First-principles data

Crystal & Space group & System & Method & Remark & Defect formation energy at mid-gap [eV] \\
\hline
tetragonal ZrP2S6 & P42/m & S-site N, 8k site at (0.21, 0.31, 0.18), growth conditions most favorable to the defect & r2SCAN with HSE06 band edges & further charges may be stable & 1.67 \\
monoclinic Ag7TaS6 & Pc & Ag-site vacancy, Wyckoff position 2a at (0.62, 0.21, 0.8), chemical potentials most favourable to the defect & r2SCAN with HSE06 band edges & - & 0.24 \\
Pb5Zr2Ti3O15 & Pmm2 & O vacancy, site 2h at 0.5 0.1 0.89, in the growth that favours it most & r2SCAN with HSE06 band edges & further charges may be stable & 0.41 \\
rhombohedral ordered Mg0.5Cd0.5Se & R3m & Cd-site Dy, at the chemical potential limit most favorable to the defect & r2SCAN+rVV10 with HSE06 band edges & - & 0.66 \\
monoclinic RbBS3 & P21/c & B-site vacancy, at the chemical potential limit most favorable to the defect & r2SCAN with HSE06 band edges & further charges may be stable & 0.91 \\
orthorhombic ZnSn2O5 & Cmcm & H in an interstitial position, at the chemical potential limit most favorable to the defect & r2SCAN with HSE06 band edges & - & -0.65 \\
trigonal ordered MoSe0.5S1.5 & P3m1 & Se-site N, at the chemical potential limit most favorable to the defect & r2SCAN+rVV10 with HSE06 band edges & - & 1.10 \\
benitoite-type BaSi4O9 & - & H in an interstitial position, at the chemical potential limit most favorable to the defect & r2SCAN with HSE06 band edges & - & 1.53 \\
orthorhombic Ge4Se9 & Pca21 & Ge-site vacancy, Wyckoff position 4a at (0.17, 0.81, 0.92), chemical potentials most favourable to the defect & r2SCAN+rVV10 with HSE06 band edges & further charges may be stable & 1.25 \\
trigonal Sc2In4O9 & P-3c1 & O-site vacancy, 12g site at (0.04, 0.36, 0.92), under growth conditions most favorable to the defect & r2SCAN with HSE06 band edges & further charges may be stable & 0.39 \\
monoclinic Bi2(SeO3)2(SeO4) & C2/c & O-site Cl, 8f (0.21, 0.4, 0.02), at equilibrium with the competing phases the host would decompose into & r2SCAN with HSE06 band edges & - & 2.72 \\
orthorhombic AuAlTe2 & Ibam & Al-site vacancy, at the chemical potential limit most favorable to the defect & r2SCAN+rVV10 with HSE06 band edges & - & 1.82 \\
c-Si & - & substitutional N, at the chemical potential limit most favorable to the defect & r2SCAN with HSE06 band edges & further charges may be stable & 3.70 \\
monoclinic Rb2TbScTe4 & P2/m & Rb-site Ba, 1e site at (0.5, 0.5, 0), most favorable growth conditions for the defect & r2SCAN+rVV10 with HSE06 band edges & - & -0.09 \\
Al4GeO8 & C2/m & N on O's site, site 4i at 0.44 0 0.08, in the growth that favours it most & r2SCAN with HSE06 band edges & further charges may be stable & 2.77 \\
monoclinic Ba3S4I2 & C2/c & I-site F, μi fixed by the host's decomposition phases & r2SCAN+rVV10 with HSE06 band edges & further charges may be stable & 1.31 \\
rhombohedral ordered Bi2Te1.5S1.5 & R3m & S-site vacancy, Wyckoff position 3a at (0, 0, 0.69), chemical potentials most favourable to the defect & r2SCAN+rVV10 with HSE06 band edges & further charges may be stable & 0.45 \\
hexagonal LiNbO2 & P63/mmc & O-site N, at the chemical potential limit most favorable to the defect & r2SCAN with HSE06 band edges & further charges may be stable & -0.06 \\
cubic RhSbSe & P213 & Se-site F, at the chemical potential limit most favorable to the defect & r2SCAN with HSE06 band edges & further charges may be stable & 1.27 \\
monoclinic ordered Cd0.5Zn0.5Te & Cm & Cd-site Dy, Wyckoff position 2a at (0, 0, 0), chemical potentials most favourable to the defect & r2SCAN+rVV10 with HSE06 band edges & further charges may be stable & 1.13 \\
tetragonal SrMoO4 & - & O-site F, at the chemical potential limit most favorable to the defect & r2SCAN with HSE06 band edges & - & 0.32 \\
tetragonal AgMg2GaS4 & I-42m & Ga-site vacancy, at the chemical potential limit most favorable to the defect & r2SCAN with HSE06 band edges & further charges may be stable & 2.90 \\
Cd2ZnTe2Se & Cmc21 & In on Cd's site, in the growth that favours it most & r2SCAN+rVV10 with HSE06 band edges & further charges may be stable & 0.07 \\
rhombohedral LiTbSe2 & R-3m & H in an interstitial position, at the chemical potential limit most favorable to the defect & r2SCAN with HSE06 band edges & - & 1.72 \\